{"formula": "SnGe", "sg": "#12", "case": "+0.8% (001) biaxial strain", "xc": "r2SCAN", "maximum distance from Sn to its first-shell neighbors [Å]": 2.839, "perpendicular strain ε⊥ along the (001) normal [%]": -0.527}
{"formula": "Sn3Co6V2Ti", "sg": "#71", "xc": "r2SCAN", "maximum distance from Sn to its first-shell neighbors [Å]": 2.614}